We ran r²SCAN+rVV10 on ThSe3 (P21/m) (at 300 K) and found that its 50% thermal conductivity accumulation frequency is 33 cm-1 and its 90% thermal conductivity accumulation frequency is 86 cm-1.